DFT results

Formula  Symmetry  Theory  Remark  Result
AlCoRuMn  F-43m, no. 216  DFT (PBEsol)  other calculations of this phase find no net moment  net magnetic moment 3.01 μB/formula unit
Al3GaBe4Mg2N8  P-3m1, no. 164  DFT (r2SCAN)  -  total magnetic moment 0.00 μB per formula unit
Ti3Bi2Na2O10  Pc, no. 7  r²SCAN+rVV10  -  total magnetic moment 0.00 μB per formula unit
ReVCl6  Pnnm, no. 58  r²SCAN+U  -  magnetic moment per formula unit 6.0 μB